Compound & Space group & Case & Theory & Remark & Result \\
\hline
Pb$_3$HgZr$_5$ & P6$_3$/mcm, no. 193 & (11$\bar{2}$2) surface & DFT-r2SCAN & - & γ$_{surf}$ 1.32 J m⁻² \\
Ag$_3$GeS$_4$ & I$\bar{4}$2m, no. 121 & - & DFT-r2SCAN & - & formation energy from the elements -0.23 eV atom⁻¹ \\
Bi$_4$SSe$_3$Te$_2$ & R3m, no. 160 & - & HSE06+D3(BJ) & - & formation energy from the elements -0.36 eV atom⁻¹ \\
Ti$_2$Hf$_3$Se$_9$Te & P3m1, no. 156 & under uniaxial strain of -4.5% in the [11$\bar{2}$0] direction, other dimensions fixed & r2SCAN+D3(BJ) & doubtful: the average over energy may be far from the value at the Fermi level itself, and can even change the other way & DOS within ~0.4 eV of E$_F$ 0.203 states/eV per atom \\
K$_2$Fr$_4$ICl$_5$ & P$\bar{3}$m1, no. 164 & at a pressure of 6 GPa & DFT-PBEsol & - & theoretical E$_{gap}$ 2.89 eV \\
Heusler GaTaRu$_2$ & Fm$\bar{3}$m, no. 225 & - & r2SCANh & - & magnetization M 0.00 Bohr magnetons per atom \\
KTaNbMoSi6N12 & P-6 & - & DFT-r2SCAN & - & density ρ 4.62 g/cc; E$_{compound}$ − E$_{competing}$ phases 12 meV/atom; cohesion energy 6.02 eV atom⁻¹; electronic DOS g(E$_F$) 0.13 per eV per atom \\
Zn$_3$MgSe$_3$Te & Amm2, no. 38 & +1.5% biaxial strain parallel to (001) & DFT-r2SCAN & - & average volume per atom 25.4 Å^3/atom \\
PbCs$_2$Sb$_2$ & Ibam, no. 72 & - & DFT-r2SCAN & without LO-TO splitting & maximum zone-center phonon frequency (no LO-TO splitting) 148 cm^-1 \\
Mg3Ca3Li2NaSbAs2Te3 & P31m & - & DFT-r2SCAN & - & bulk modulus 41 GPa \\
ZnAuNiY & R3m, no. 160 & keeping the YNiCuZn lattice & DFT-r2SCAN & - & theoretical E$_{gap}$ 0.00 eV \\
Sc$_2$S$_3$ & Fddd, no. 70 & p-type carriers & r2SCAN+SOC & - & maximum power factor per unit relaxation time (PF/τ) at 300 K 8.2 ×10¹⁰ W/(m K² s); maximum power factor per unit relaxation time (PF/τ) at 600 K 23 ×10¹⁰ W/(m K² s); maximum power factor per unit relaxation time (PF/τ) at 900 K 36 ×10¹⁰ W/(m K² s) \\